{"compound": "Pt2BaS3(001) slab", "space_group": "P41212", "system": "S (out of BaS3) termination above 2 Pt, from the bulk band edges", "method": "HSE", "surface ionization energy [eV]": 6.18}
{"compound": "Hf4RhCu", "space_group": "P4/mmm", "method": "r²SCAN", "field gradient Vzz (Rh) [×10²¹ V/m²]": -2.40, "field gradient's asymmetry (Rh)": 0.00, "field gradient Vzz (Cu) [×10²¹ V/m²]": -3.96, "field gradient's asymmetry (Cu)": 0.00, "quadrupole coupling size (Cu) [MHz]": 21.1, "highest NQR line (Cu) [MHz]": 10.5}
{"compound": "tin(IV) hydride (SnH4)", "space_group": "C2/c", "method": "G0W0+BSE", "binding energy of the lowest direct exciton [eV]": 1.014, "energy of the lowest bright exciton [eV]": 6.998, "refractive index at 589 nm with excitons": 1.759}
{"compound": "CrFeY2O6", "space_group": "P21/c", "method": "HSE", "electronic permittivity": 4.81, "refractive index": 2.19, "birefringence": 0.047, "reflectance below the gap": 0.140, "electronic polarisability [Å³ per formula unit]": 14.9}
{"compound": "Ga2YbSe4", "space_group": "Cccm", "method": "r2SCAN+rVV10", "states at the Fermi level [per eV per atom]": 0.20}
{"compound": "InYBa3S6", "space_group": "R-3c", "system": "electrons as charge carriers", "method": "r2SCAN+SOC", "Seebeck coefficient at 600 K (doping 1e+18 per cm³) [μV/K]": -649, "Seebeck coefficient at 600 K (doping 1e+19 per cm³) [μV/K]": -452, "Seebeck coefficient at 600 K (doping 1e+20 per cm³) [μV/K]": -269, "Seebeck coefficient at 600 K (doping 1e+21 per cm³) [μV/K]": -120}
{"compound": "SnSb11", "space_group": "P3m1", "method": "r2SCAN+rVV10", "nearest neighbours (Sn–Sb) [Å]": 2.88, "nearest neighbours (Sb–Sb) [Å]": 2.92}
{"compound": "Y2Mg6Ca", "space_group": "P6/mmm", "method": "MACE-MPA-0 (machine-learned potential)", "lowest optical phonon at the zone centre (negative if imaginary) [cm⁻¹]": 78.21}
{"compound": "film of trigonal SiO2(10-10) on MgF2(110)", "method": "r2SCAN+rVV10", "shortest distance across [Å]": 1.61}
{"compound": "PtPdNi2Fe", "space_group": "P21/m", "method": "r²SCAN", "mean Bader basin volume (Fe) [Å³]": 10.1, "mean Bader basin volume (Ni) [Å³]": 11.1, "mean Bader basin volume (Pd) [Å³]": 14.7, "mean Bader basin volume (Pt) [Å³]": 17.2}
{"compound": "ordered MgTe0.5S0.5", "space_group": "R3m", "method": "r2SCAN+rVV10", "bulk modulus [GPa]": 47}
{"compound": "pyrochlore yttrium dititanate", "space_group": "Fd-3m", "method": "the Bethe-Salpeter equation (on r2SCAN's bands)", "binding energy of the lowest singlet exciton by the Bethe-Salpeter equation [eV]": 0.415, "height of the first bright exciton above the lowest singlet [meV]": 0.000, "separation of the lowest singlet from the first that isn't dark [meV]": 0.000, "total oscillator strength of the first bright exciton [per nm³]": 6.04, "best-polarised oscillator strength of the first bright exciton [per nm³]": 6.0, "height of the lowest singlet exciton above the lowest triplet [meV]": 68.3}
{"compound": "film of FePt(001) on MgGeAs2(001)", "method": "r2SCAN+rVV10", "remark": "this method failed a lab check: work of separation", "work of separation [J/m²]": 2.88}
{"compound": "Zr5P2Te4", "space_group": "R-3m", "method": "r2SCAN+rVV10", "mean interband ε2 from 800 to 2500 nm": 30}
{"compound": "ZnY2Se4", "space_group": "Fd-3m", "system": "substitutional F impurity at the Se site (F_Se)", "method": "HSE", "transition level above valence band (+1/0) [eV]": 1.04, "transition level below conduction band (+1/0) [eV]": 0.01}
{"compound": "La2Rh4Sn3Sb", "space_group": "P-4m2", "system": "119Sn Mössbauer spectrum", "method": "r²SCAN", "mean isomer shift against CaSnO3 or SnO2 [mm/s]": 1.68}